{"formula": "trigonal Al2GaIn3Zn6S15", "sg": "P31m", "case": "(0001) face", "xc": "r2SCAN+rVV10", "remark": "may be polar", "surface formation energy [J/m^2]": 0.58}
{"formula": "rhombohedral Mn3ZnO7", "sg": "R-3", "case": "(0001) face, Zn-terminated, with 7 O beneath", "xc": "r2SCAN+U", "surface formation energy [J/m^2]": 0.37}
{"formula": "HfZrO4", "sg": "Cmmm", "case": "(010) surface", "xc": "DFT (r2SCAN)", "surface formation energy [J/m^2]": 1.19}
{"formula": "orthorhombic Fe2GeO5", "sg": "Cmcm", "case": "(001) face, slab thickness = 9.4 Å", "xc": "DFT (PBEsol)", "surface formation energy [J/m^2]": 0.58}
{"formula": "TaNbN2", "sg": "Pm", "case": "(100) surface", "xc": "DFT (r2SCAN)", "surface formation energy [J/m^2]": 2.84}
{"formula": "monoclinic OF", "sg": "C2/c", "case": "(11-2) face", "xc": "r2SCAN+rVV10", "surface formation energy [J/m^2]": 0.14}
{"formula": "tetragonal SnIr2SrSb", "sg": "P4/nmm", "case": "(100) face, slab thickness = 8.8 Å", "xc": "DFT (PBEsol)", "surface formation energy [J/m^2]": 1.00}
{"formula": "orthorhombic W3TaB4", "sg": "Imm2", "case": "(114) face", "xc": "DFT (r2SCAN)", "surface formation energy [J/m^2]": 3.04}
{"formula": "Sn2P2S6", "sg": "P21/c", "case": "(010) surface, ending in S over S", "xc": "DFT (r2SCAN)", "surface formation energy [J/m^2]": 0.12}
{"formula": "tetragonal Sn4AgSe5", "sg": "I4/m", "case": "(110) face, slab thickness = 13.0 Å", "xc": "PBEsol+D3", "remark": "doubtful: it includes the strain energy of another functional's geometry", "surface formation energy [J/m^2]": 0.60}
{"formula": "cubic Bi4AlIn3", "sg": "P-43m", "case": "(311) face", "xc": "r2SCAN+rVV10", "surface formation energy [J/m^2]": 0.46}
{"formula": "orthorhombic Hf2ScCd2NaS8", "sg": "P2221", "case": "(100) face", "xc": "r2SCAN+rVV10", "surface formation energy [J/m^2]": 0.50}
{"formula": "orthorhombic MgPbCs2Te4", "sg": "Fddd", "case": "(001) face", "xc": "r2SCAN+rVV10", "surface formation energy [J/m^2]": 0.12}
{"formula": "TaMn6Pd", "sg": "Amm2", "case": "(001) surface", "xc": "DFT (r2SCAN)", "surface formation energy [J/m^2]": 1.68}
{"formula": "tetragonal In16Cd7ReGe8As32", "sg": "I-42m", "case": "(103) face", "xc": "r2SCAN+rVV10", "surface formation energy [J/m^2]": 0.77}
{"formula": "tetragonal Zn5V4", "sg": "I4/mmm", "case": "(101) face, terminated by a half-occupied layer of V2Zn, with VZn2 beneath", "xc": "DFT (r2SCAN)", "surface formation energy [J/m^2]": 1.92}
{"formula": "MgZnSnGeN4", "sg": "Pc", "case": "(110) surface", "xc": "DFT (r2SCAN)", "remark": "may be polar", "surface formation energy [J/m^2]": 1.82}
{"formula": "chalcopyrite AgInS2", "sg": "I-42d", "case": "(110) surface", "xc": "r2SCAN+rVV10", "surface formation energy [J/m^2]": 0.57}
{"formula": "tetragonal PdSiTe2", "sg": "I-42d", "case": "(101) face", "xc": "r2SCAN+rVV10", "remark": "perhaps lowered by a distortion", "surface formation energy [J/m^2]": 0.27}
{"formula": "1T-HfTe2", "sg": "P-3m1", "case": "(0001) surface", "xc": "r2SCAN+D4", "surface formation energy [J/m^2]": 0.12}
{"formula": "In2GaP2As", "sg": "Cm", "case": "(010) surface, 4.1 Å film", "xc": "hybrid DFT (HSE06)", "surface formation energy [J/m^2]": 0.51}
{"formula": "tetragonal InHg2LiTe4", "sg": "I-42m", "case": "(102) face", "xc": "r2SCAN+rVV10", "surface formation energy [J/m^2]": 0.35}
{"formula": "monoclinic UCdO4", "sg": "P21/c", "case": "(001) face", "xc": "DFT (r2SCAN)", "surface formation energy [J/m^2]": 0.84}
{"formula": "monoclinic FrAsSe3", "sg": "P21", "case": "(100) face, slab thickness = 4.9 Å", "xc": "DFT (r2SCAN)", "surface formation energy [J/m^2]": 0.30}
{"formula": "tetragonal Al2In4CdAs4Se4", "sg": "I-4m2", "case": "(112) face", "xc": "r2SCAN+rVV10", "remark": "may be polar", "surface formation energy [J/m^2]": 0.68}
{"formula": "tetragonal Fr4OCl2", "sg": "I4/mmm", "case": "(100) face, slab thickness = 8.7 Å", "xc": "hybrid DFT (HSE06)", "surface formation energy [J/m^2]": 0.10}
{"formula": "cubic In2NiLi", "sg": "Fm-3m", "case": "(210) face, without spin polarization", "xc": "r2SCAN+rVV10", "surface formation energy [J/m^2]": 1.08}
{"formula": "Y6MgIn5", "sg": "Cmmm", "case": "(001) surface, ending in half a plane of MgIn2 over 3 Y", "xc": "DFT (r2SCAN)", "surface formation energy [J/m^2]": 1.15}
{"formula": "monoclinic TiAlCaN3", "sg": "P21", "case": "(101) face", "xc": "DFT (r2SCAN)", "surface formation energy [J/m^2]": 1.72}
{"formula": "α-SrSiO3", "case": "(110) face, terminated by a half-occupied layer of Sr, with O beneath", "xc": "DFT (r2SCAN)", "surface formation energy [J/m^2]": 0.86}
{"formula": "monoclinic Ti8C3N4", "sg": "C2/m", "case": "(001) face", "xc": "DFT (r2SCAN)", "surface formation energy [J/m^2]": 1.75}
{"formula": "CoPt2", "sg": "I41/amd", "case": "(001) surface, 17.2 Å film", "xc": "DFT (PBEsol)", "surface formation energy [J/m^2]": 2.78}